[r²SCAN] Ba2BiAmO6 in No. 12: electron mass (along b) = 1.3 m_e, electron mass (at 4° from a) = 4.6 m_e
[r²SCAN shifted to the HSE06 gap] KCaIrH6 in F-43m: refractive index at long wavelengths = 1.90, electronic permittivity = 3.62, refractive index at 589 nm = 1.95, Abbe number = 30, onset of direct absorption at 1 per μm = 4.72 eV, calculated onset above band gap = 0.13 eV
[r²SCAN] Ba4Mg3Al in No. 123: field gradient Vzz (Al) = -0.71 ×10²¹ V/m², field gradient's asymmetry (Al) = 0.00, quadrupole coupling size (Al) = 2.52 MHz, highest NQR line (Al) = 0.757 MHz
[r²SCAN] KTlZnF6 in No. 163: volume = 17.0 Å³/atom
[PBEsol] BeAg2TiSe4 in I-4, at 3 GPa: lowest optical phonon at the zone centre (negative if imaginary) = 11.71 cm⁻¹, mean electronic relative permittivity = 10.74, long-wavelength refractive index (mean over directions) = 3.278
[DD-RSH-CAM] Ag2CdGeTe2Se2 in No. 5, vacancy on the Te sublattice (remark: further charges may be stable): transition level above valence band (+2/0) = 0.15 eV, transition level below conduction band (+2/0) = 0.86 eV
[r²SCAN+U] SmMnO3 in Pnma: percent change of axes for 1 percent of volume (a) = 0.56, percent change of axes for 1 percent of volume (b) = 0.14, percent change of axes for 1 percent of volume (c) = 0.30
[r²SCAN with HSE06 band edges] Al2Ge2O7 in C2/c, Si on Al's site, in the growth that favours it most: formation energy with Fermi level in mid gap = 0.48 eV
[r²SCAN+rVV10 shifted to the HSE06 gap] BaAsS2 in C2: refractive index at long wavelengths = 2.50, electronic permittivity = 6.25, refractive index at 589 nm = 2.74, birefringence at long wavelengths = 0.258, birefringence at 589 nm = 0.360, onset of direct absorption at 1 per μm = 2.60 eV
[r²SCAN+rVV10] MgSb2S4 in C2/m, at 300 K: cubic forces at classical thermal displacements percent of harmonic = 18, four phonon percent of heat carrying phonons scattering = 6, tunnelling percent of conductivity = 5
[r²SCAN] CaGdTiNbO6 in No. 9: shear modulus = 79 GPa, Young's modulus = 207 GPa
[r²SCAN] ordered YGe0.5Si0.5 in No. 11: unscreened plasma energy of free electrons = 3.76 eV, least unscreened plasma energy over polarisations = 1.92 eV, lowest plasmon = 15.05 eV, sunlight absorbed by an opaque piece = 52 %, daylight through a 10 nm film = 33 %, width of hyperbolic range = 0.45 eV